crystal  symmetry  method  cell volume V [Å³]  number of atoms in the cell
Cu4AlP2  Amm2  r2SCAN+rVV10  205.8  14